compound & symmetry & functional & result \\
\hline
tetragonal Cr-Ni-Al compound Cr$_{3}$NiAl$_{4}$ & P4/mmm, No. 123 & PET-OMat-S (machine-learned potential) & unit cell volume 107.2 Å³; number of atoms in the cell 8 \\
Ba5Pu3O12 & P-62m & r2SCAN meta-GGA & unit cell volume 357.8 Å³; number of atoms in the cell 20 \\
InSe3 & P1 & r²SCAN+D3(BJ)-ATM & unit-cell volume (Z = 2) 234.3 Å³; volume per atom 29.29 Å³ \\
orthorhombic K2 N3 Na2 P1 Pb2 & Fmm2, No. 42 & DFT (PBE) & cell volume V (Z = 4) 959.7 Å³ \\